According to HLE17, Bi at the Ti position (Bi_Ti) in MgLu2TiO6 [P21/c] (substitution level 1/4) has a total spin moment ms of the cell of 1 Bohr magnetons and a highest spin moment of any atom of 0.174 Bohr magnetons.

At the r²SCAN+rVV10 level, Ru at the Fe position (Ru_Fe) in LiFeSn2O6 [C2/c] (substitution level 1/4) (remark: not the ground state) shows a total spin moment ms of the cell of 16 Bohr magnetons and a highest spin moment of any atom of 4.031 Bohr magnetons.

According to HISS, a neutral As vacancy (site 2 of 5) in InAl5As5Sb [Cm] (36-atom cell) (remark: doubtful) has a total spin moment ms of the cell of 1 Bohr magnetons.

According to r²SCAN+D4, Cl at the Se position (Cl_Se) (next to 3 K, 2 Sr and 1 Th) in K2SrThSe4 [P2/m] (substitution level 1/16) (remark: doubtful: the moment doesn't fit the electron count, so bands are partly filled on this k-mesh) has a total spin moment ms of the cell of 0.819 Bohr magnetons and a highest spin moment of any atom of 0.084 Bohr magnetons.

At the HSE level, Si substituting for N (site 4 of 5) in Sc3GaN4 [Pmmm] (12.5% Si) (remark: doubtful) shows a total spin moment ms of the cell of 0.200 Bohr magnetons and a highest spin moment of any atom of 0.040 Bohr magnetons.

According to GGA-PBEsol, a neutral missing Ag atom (V_Ag) (site 1 of 2) in Ag2PbSnCl6 [R3] (calculated in a cell of 30 atoms) (remark: doubtful: the moment doesn't fit the electron count, so bands are partly filled on this k-mesh) has a total spin moment ms of the cell of 0.778 Bohr magnetons and a highest spin moment of any atom of 0.180 Bohr magnetons.

According to r²SCAN+D3(BJ), H at the O position (H_O) (site 1 of 6) in TaNbO5 [C2] (substitution level 1/20) has a total spin moment ms of the cell of 0.998 Bohr magnetons.

At the vdW-DF level, Ge at the In position (Ge_In) in wolframite InTaO4 [P2/c] (substitution level 1/4) (remark: doubtful: the moment doesn't fit the electron count, so bands are partly filled on this k-mesh) shows a total spin moment ms of the cell of 0.500 Bohr magnetons and a highest spin moment of any atom of 0.169 Bohr magnetons.

At the MS-B86bl level, a neutral missing O atom (V_O) (6-fold site) in Ba3SrFe2O9 [P-3m1] (calculated in a cell of 45 atoms) (remark: not the ground state) shows a total spin moment ms of the cell of 16 Bohr magnetons and a highest spin moment of any atom of 2.260 Bohr magnetons.

At the r²SCAN+rVV10 level, a neutral Ni vacancy (site 1 of 2) in RhFeNi2O6 [R3] (40-atom cell) shows a total spin moment ms of the cell of 24 Bohr magnetons and a highest spin moment of any atom of 3.726 Bohr magnetons.

At the r²SCAN level, Bi at the Se position (Bi_Se) (site 2 of 2) in ordered Rb0.5K0.5LiSe [P4mm] (substitution level 1/8) shows a total spin moment ms of the cell of 1 Bohr magnetons and a highest spin moment of any atom of 0.388 Bohr magnetons.

At the GGA-PBEsol level, In at the Mg position (In_Mg) in karrooite (MgTi2O5) (substitution level 1/6) (remark: doubtful: the moment doesn't fit the electron count, so bands are partly filled on this k-mesh) shows a total spin moment ms of the cell of 0.667 Bohr magnetons and a highest spin moment of any atom of 0.050 Bohr magnetons.